Computed values

formula, symmetry, method, result
monoclinic La2Ni2Ag3, C2/m, r²SCAN, Ni quadrupolar coupling constant CQ (absolute value) 23.9 MHz; maximum nickel nuclear quadrupole resonance (NQR) frequency 12.3 MHz
orthorhombic AlCrF5, Immm, r2SCAN+U, distance to the convex hull 29 meV/atom; mass density 3.45 g/cm^3